DFT results

* low-temperature phase manganese bismuthide: r2SCAN magnetic moment on the manganese atom 4.13 μ_B, magnetic moment on the bismuth atom -0.17 μ_B [lab value: ordered moment = 4 μB (low-temperature phase, NiAs type, for Mn, 10 K, neutron diffraction)]
* SrCuOSe (P6_3mc): r2SCAN magnetic moment on the copper atom 0.26 μ_B, magnetic moment on the oxygen atom 0.11 μ_B, magnetic moment on the selenium atom 0.09 μ_B